Simulation summary

ScNi4Pb in Cmmm
functional: MACE-MPA-0 (machine-learned potential)
Voigt–Reuss–Hill shear modulus: 45.66 GPa
E_Hill: 121.5 GPa
isotropic Poisson ratio (VRH): 0.330
polycrystalline longitudinal sound velocity: 4.518 km/s
transverse sound velocity vt of the polycrystalline aggregate: 2.275 km/s
elastic Debye temperature θD: 306.1 K

MoCo4Cu in I422
functional: BEEF-vdW
remark: doubtful
average volume per atom: 12.7 Å³/atom

AcBO₃ in Pnma, No. 62
functional: r2SCAN shifted to the HSE06 gap
refractive index n (λ → ∞): 1.80
high-frequency dielectric constant ε∞: 3.25
index of refraction at 589 nm: 1.82
long-wavelength refractive-index anisotropy: 0.065
birefringence at 589 nm: 0.068
constringence: 64

B2PN in R3m
functional: RPA@r2SCAN
formation energy from the elements: -0.33 eV/atom

C₁₃H₁₇ClN₂O in P-1, No. 2
functional: r2SCAN+rVV10
mean net atomic charge of C from Bader analysis: 0.21 e
mean net atomic charge of H from Bader analysis: 0.10 e
mean net atomic charge of O from Bader analysis: -1.12 e
mean net atomic charge of N from Bader analysis: -1.31 e
mean net atomic charge of Cl from Bader analysis: -0.77 e

Pd₃ScGe₂ in C2/m, No. 12
functional: DFT-r2SCAN
ρλ along the worst axis: 34.0 ×10⁻¹⁶ Ω m²

CaMnAl2O6 in P212121
functional: r2SCAN+U
average volume per atom: 9.8 Å³/atom

Be₄CuO₅ in Imma, No. 74
functional: r2SCAN+U
average volume per atom: 7.5 Å³/atom

Cu₃PTe₂S₂ in Pmn2₁, No. 31
functional: Boltzmann equation in r2SCAN
ratio of coherence conductivity κc to total lattice thermal conductivity κL at 300 K (BTE with the r2SCAN functional): 9.91 %
r2SCAN average phonon linewidth-to-frequency ratio at 300 K: 6.2 %

MgV2Ga4 in I4/mmm
functional: DFT-r2SCAN
compression modulus: 100 GPa

IrMgBa₃O₆ in R-3c, No. 167
functional: DFT-r2SCAN
ΔE_hull: 0.0 meV atom⁻¹
cohesive energy per atom: 5.33 eV/atom
density ρ: 7.11 g/cm^3
heat of formation with spin-orbit effects included: -2.438 eV/atom

In₅Co₂Ti₄ in P2/m, No. 10
functional: DFT-r2SCAN
remark: metallic, and in good metals electrons carry most of the heat
K/G: 1.59
longitudinal speed of sound: 5.05 km/s
transverse elastic wave velocity vt: 2.95 km/s
mean acoustic wave velocity: 3.27 km/s
Debye temperature: 372 K
minimum lattice contribution to the thermal conductivity: 0.89 W m-1 K-1